formula  symmetry  theory  result
Mg-Pd-Pt compound MgPd$_3$Pt$_2$  P2$_1$/m  r²SCAN  ρλ product along the least favorable axis 16.4 ×10⁻¹⁶ Ω m²
HgAgSI  Pmma  HSE06  m$_e$* 0.26 m_0